Calculated properties

AFQMC predicts that B1 rubidium fluoride (structure relaxed at the r²SCAN level) has an atomization energy per atom of 3.76 eV atom⁻¹. Experiment gives it a cohesive energy of 171 kcal/mol, or 3.71 eV per atom.
r2SCAN predicts that In2Te3 [Imm2] has an atomization energy per atom of 2.77 eV atom⁻¹. In the lab, In2Te3 (F-43m) shows a cohesive energy of 2.72 eV per atom (heats of formation).